Crystal & Symmetry & Functional & Result \\
\hline
Ba3La3As2PSe3 & Cm & MACE-MPA-0 (machine-learned potential) & cell volume V 792.0 Å³; number of atoms in the cell 24; volume per atom 33.00 Å³ \\
Ag$_{2}$HgSI$_{2}$ & Cmc2$_{1}$, No. 36 & PET-OMAD-S (machine-learned potential) & cell volume V (Z = 4) 724.7 Å³ \\
MnP2O7 & P-1 & r2SCAN+U & cell volume V (Z = 2) 242.0 Å³; volume per atom 12.10 Å³ \\
Cu$_{2}$MoO$_{4}$ & R$\bar{3}$, No. 148 & r2SCAN+U+rVV10 & cell volume V (hexagonal axes, 126 atoms) 1721 Å³ \\
BaCaSiO$_{4}$ & P2$_{1}$2$_{1}$2$_{1}$, No. 19 & PBE0 & cell volume V 392.6 Å³; number of formula units Z 4 \\
Zn$_{2}$SSe & R3m, No. 160 & PET-OMAD-S (machine-learned potential) & cell volume V (hexagonal axes) 249.0 Å³; number of formula units Z 3 \\
Ga$_{2}$CO & R$\bar{3}$m, No. 166 & GGA-PBEsol & cell volume V (hexagonal axes, 12 atoms) 122.5 Å³; volume per atom 10.21 Å³ \\
Ca4Ni3Ge12 & P4mm & r²SCAN & cell volume V 357.4 Å³; number of formula units Z 1 \\
Li$_{2}$HfO$_{3}$ & C2/m, No. 12 & PET-OMAD-S (machine-learned potential) & cell volume V 125.7 Å³; number of atoms in the cell 12 \\
Rb2Tl2PbCl6 & C2/m & r2SCAN+rVV10 & cell volume V 759.7 Å³; number of formula units Z 2 \\
BiSbSe$_{2}$Te & P3m1, No. 156 & vdW-DF3-opt2 & cell volume V (Z = 1) 152.3 Å³ \\
MgHgTe$_{2}$ & Pmn2$_{1}$, No. 31 & HSE & cell volume V 276.1 Å³; number of formula units Z 2 \\
PtCu$_{3}$ & P4/nmm, No. 129 & PET-MAD-S 1.6 (machine-learned potential) & cell volume V (8 atoms) 100.2 Å³ \\
Ba$_{2}$PdAu & P2$_{1}$/m, No. 11 & r²SCAN & cell volume V 258.4 Å³; number of atoms in the cell 8 \\
NaAgO$_{4}$ & P2/m, No. 10 & SevenNet-l3i5 (machine-learned potential) & cell volume V (Z = 1) 80.22 Å³; volume per atom 13.37 Å³ \\
Ba$_{2}$La$_{3}$P$_{3}$H$_{4}$ & I4/mmm, No. 139 & r²SCAN & cell volume V (Z = 2) 572.6 Å³ \\